formula & symmetry & method & cell volume V (hexagonal axes, Z = 6) [Å³] \\
\hline
Be2(BO3)F & R-3c & PBE & 437.6 \\